Crystal	Space group	Functional	Unit cell volume [Å³]	Number of atoms in the cell	Volume per atom [Å³]
AsBi$_{3}$Sn$_{2}$Zn$_{2}$	C2	HISS	504.7	16	31.54